First-principles data

At the r2SCAN level, interstitial silver in a-Al0.4O0.6 (site-mean value, electron chemical potential at the VBM, atomic chemical potential from face-centered cubic Ag) (remark: the same calculation in HSE06 failed its lab check; a learned potential made the glass) shows a formation energy for q = +3 of 1.04 eV, a formation energy for q = +2 of 0.17 eV, a formation energy for q = +1 of -0.07 eV, a formation energy for q = 0 of 3.40 eV and a formation energy for q = -1 of 6.67 eV. According to HSE06, a hydrogen-on-oxygen substitution in a-Ti0.3333O0.6667 (site-averaged, EF at the VBM, chemical potentials referenced to molecular H2 and O2) (remark: this method failed its lab check; a learned potential made the glass; the carrier often lies away from the defect) has a formation energy for q = -1 of 7.56 eV.